DFT results

Calculations on Janus SnSSe (P3m1) with rev-vdW-DF2 yield a unit cell volume (Z = 1) of 75.21 Å³.
Calculations on magnesium gold fluoride (MgAu<sub>2</sub>F<sub>8</sub>) (P2<sub>1</sub>/c) with DFT (r2SCAN) yield a unit cell volume (22 atoms) of 306.9 Å³.
Calculations on molybdenum mononitride (P6<sub>3</sub>mc) with DFT (PBEsol) yield a unit cell volume of 45.99 Å³, a number of atoms in the cell of 4 and a volume per atom of 11.50 Å³.
Calculations on intermetallic RhCu<sub>2</sub> (Immm) with DFT (r2SCAN) yield a unit cell volume of 74.26 Å³ and a number of atoms in the cell of 6.
Calculations on WIr3 (Pm-3m) with DFT (PBEsol) yield a unit cell volume of 57.47 Å³, a number of atoms in the cell of 4 and a volume per atom of 14.37 Å³.
Calculations on HgIn<sub>2</sub>P<sub>4</sub>S<sub>12</sub> (P2) with r²SCAN+rVV10 yield a unit cell volume (Z = 1) of 430.2 Å³.
With DFT (r2SCAN), we obtain for Zr2CS MAX phase (P63/mmc) a unit cell volume (8 atoms) of 124.1 Å³.
Calculations on antifluorite lithium selenide with PET-OMat-S (machine-learned potential) yield a unit cell volume of 215.9 Å³ and a number of atoms in the cell of 12.
With PET-OMat-S (machine-learned potential), we obtain for Ag3Cu3Sn2 (Pm) a unit cell volume (Z = 1) of 136.9 Å³ and a volume per atom of 17.12 Å³.
Calculations on intermetallic TaWNb<sub>8</sub> (P-1) with DFT (PBEsol) yield a unit cell volume (Z = 1) of 173.2 Å³.
Calculations on intermetallic Zr<sub>2</sub>CuAu<sub>3</sub> (P4mm) with DFT (r2SCAN) yield a unit cell volume of 107.8 Å³, a number of formula units Z of 1 and a volume per atom of 17.97 Å³.
Calculations on ordered In<sub>0.75</sub>Ga<sub>0.25</sub>P (P-43m) with PET-OMat-S (machine-learned potential) yield a unit cell volume of 199.7 Å³ and a number of atoms in the cell of 8.
Calculations on gallium aluminum phosphide (GaAlP<sub>2</sub>) (P6<sub>3</sub>mc) with r²SCANh yield a unit cell volume of 162.9 Å³ and a number of formula units Z of 2.
With optB86b-vdW+U, we obtain for magnesium manganese oxide (MgMn<sub>2</sub>O<sub>8</sub>) (P-3m1) a unit cell volume of 148.0 Å³ and a number of formula units Z of 1.
Calculations on holmium oxyfluoride (R-3m) with DFT (r2SCAN) yield a unit cell volume (hexagonal axes) of 230.0 Å³, a number of formula units Z of 6 and a volume per atom of 12.78 Å³.
With MACE-MPA-0 (machine-learned potential), we obtain for barium bismuth sulfide (Ba<sub>2</sub>Bi<sub>2</sub>S<sub>7</sub>) (Imma) a unit cell volume of 1266 Å³, a number of formula units Z of 4 and a volume per atom of 28.76 Å³.
With DFT (PBEsol), we obtain for Sn<sub>5</sub>SSe<sub>2</sub>Te<sub>2</sub> (Imm2) a unit cell volume of 554.2 Å³ and a number of formula units Z of 2.
Calculations on nickel scandium oxide (Ni<sub>2</sub>ScO<sub>4</sub>) (I4<sub>1</sub>/a) with DFT (r2SCAN) yield a unit cell volume (Z = 4) of 266.3 Å³.
Calculations on AgSbTe (C2/m) with r²SCAN+rVV10 yield a unit cell volume of 334.3 Å³ and a number of atoms in the cell of 12.
Calculations on gallium aluminum phosphide (Ga<sub>2</sub>AlP<sub>3</sub>) (P3m1) with MACE-MPA-0 (machine-learned potential) yield a unit cell volume (6 atoms) of 125.1 Å³.
With PET-MAD-S 1.6+D3(BJ) (machine-learned potential), we obtain for HgCd<sub>2</sub>Mg<sub>2</sub>SeTe<sub>4</sub> (Cm) a unit cell volume of 653.2 Å³ and a number of atoms in the cell of 20.
With DFT (r2SCAN), we obtain for Rb<sub>2</sub>Ag<sub>2</sub>NiC<sub>4</sub>N<sub>4</sub> (C2/m) a unit cell volume (26 atoms) of 493.5 Å³.
With DFT (r2SCAN), we obtain for titanium gallium boride (Ti<sub>13</sub>Ga<sub>3</sub>B<sub>20</sub>) (P-3m1) a unit cell volume of 356.4 Å³ and a number of formula units Z of 1.
Calculations on scandium rhodium silver boride (Sc<sub>2</sub>Rh<sub>5</sub>AgB<sub>2</sub>) (P4/mmm) with DFT (r2SCAN) yield a unit cell volume (10 atoms) of 140.8 Å³.